Computed values

According to DFT (PBEsol), Hf₂TaTiSi₈ (Pm, no. 6) has a volume of the unit cell of 180.8 Å³, a number of formula units Z of 1 and a volume per atom of 15.06 Å³.
According to r2SCAN+rVV10, Ga₂Te₅ (digallium pentatelluride) (Pnnm, no. 58) has a unit cell volume (14 atoms) of 461.3 Å³.
According to r2SCAN meta-GGA, Fe₂InPb (Imm2, no. 44) has a unit cell volume of 465.6 Å³, a number of atoms in the cell of 24 and a volume per atom of 19.40 Å³.
At the PET-MAD-S 1.6 (machine-learned potential) level, AlBN₂ (P4̄m2, no. 115) shows a unit cell volume (Z = 1) of 32.14 Å³.